{"formula": "Cd4 Mg1 Se5", "sg": "I-4", "case": "(100) surface, 14.4 Å slab", "xc": "r²SCAN+D3(BJ)", "remark": "doubtful: it includes the strain energy of another functional's geometry", "surface energy γ [J/m²]": 0.80}